Calculated properties

Calculations on Sn5GaNiY2 (space group No. 38) with DFT-r2SCAN yield a volume of the unit cell (18 atoms) of 428.6 Å³. Calculations on zinc-blende GaBi (space group F-43m) with PET-OMAD-S (machine-learned potential) yield a volume of the unit cell of 253.1 Å³, a number of atoms in the cell of 8 and a volume per atom of 31.64 Å³. With rigid-ion Morse (force field), we obtain for SnSi2O6 (space group No. 5) (remark: doubtful: it relaxed to a cell whose proportions differ from the given one's by over 8%) a volume of the unit cell of 266.7 Å³, a number of formula units Z of 2 and a volume per atom of 14.82 Å³. Calculations on Mo3Te4 (space group No. 148) with HISS yield a volume of the unit cell (hexagonal axes, Z = 6) of 1078 Å³. Calculations on HgCd3S3Se (space group No. 38) with DFT-HSE06 yield a volume of the unit cell of 424.5 Å³ and a number of formula units Z of 2. With r2SCAN+U, we obtain for VSc3O6 (space group No. 148) a volume of the unit cell (hexagonal axes, Z = 6) of 690.0 Å³. Calculations on TaS2 (space group No. 166) with r2SCAN+D3 yield a volume of the unit cell (hexagonal axes, 18 atoms) of 350.3 Å³. With DFT-r2SCAN, we obtain for ordered Rb0.5Li0.5AgSe (space group No. 12) a volume of the unit cell (12 atoms) of 379.6 Å³. With DFT-r2SCAN, we obtain for SrGa2Ge2O8 (space group P21/c) a volume of the unit cell (Z = 4) of 767.5 Å³ and a volume per atom of 14.76 Å³. Calculations on CdCaLi2Cl6 (space group No. 146) with DFT-r2SCAN yield a volume of the unit cell (hexagonal axes) of 676.5 Å³ and a number of atoms in the cell of 30. With DFT (LDA), we obtain for SnGeS3 (space group P21/c) a volume of the unit cell of 452.5 Å³ and a number of atoms in the cell of 20. With DFT-r2SCAN, we obtain for Ag2Y (space group No. 191) a volume of the unit cell of 65.64 Å³ and a number of atoms in the cell of 3. With SCAN+rVV10, we obtain for Al3PdSr (space group No. 42) a volume of the unit cell of 409.9 Å³ and a number of formula units Z of 4. With PET-OMAD-S (machine-learned potential), we obtain for Al4AsS3 (space group I4/mmm) a volume of the unit cell of 270.4 Å³ and a number of formula units Z of 2. Calculations on Zr8Pb5C6 (space group P2/m) with DFT-r2SCAN yield a volume of the unit cell of 365.6 Å³ and a number of atoms in the cell of 19. Calculations on Pd2SrSb (space group No. 166) with BEEF-vdW yield a volume of the unit cell (hexagonal axes, 12 atoms) of 296.0 Å³.